DFT results

Calculations on Zr6Rh7Ga16 (space group Fm-3m) with r2SCAN yield a PDOS(EF) of zirconium 4d orbitals per eV per atom of Zr of 1.18, a PDOS(EF) of rhodium 4d orbitals per eV per atom of Rh of 0.53, a PDOS(EF) of gallium 4s orbitals per eV per atom of Ga of 0.072 and a PDOS(EF) of gallium 4p orbitals per eV per atom of Ga of 0.23.
With r2SCAN, we obtain for MnCuAuZn (space group F-43m) a PDOS(EF) of manganese 3d orbitals per eV per atom of Mn of 0.52, a PDOS(EF) of copper 3d orbitals per eV per atom of Cu of 0.091, a PDOS(EF) of gold 5d orbitals per eV per atom of Au of 0.062 and a PDOS(EF) of zinc 3d orbitals per eV per atom of Zn of 0.008.
With r2SCAN, we obtain for La2Co5Zn5 (space group Pmmm) a PDOS(EF) of lanthanum 5d orbitals per eV per atom of La of 0.58, a PDOS(EF) of lanthanum 4f orbitals per eV per atom of La of 0.10, a PDOS(EF) of cobalt 3d orbitals per eV per atom of Co of 0.72 and a PDOS(EF) of zinc 3d orbitals per eV per atom of Zn of 0.012.
With r2SCAN, we obtain for NbFeNiRu (space group Pmmm) a PDOS(EF) of niobium 4d orbitals per eV per atom of Nb of 0.34, a PDOS(EF) of iron 3d orbitals per eV per atom of Fe of 0.67, a PDOS(EF) of nickel 3d orbitals per eV per atom of Ni of 0.34 and a PDOS(EF) of ruthenium 4d orbitals per eV per atom of Ru of 0.41.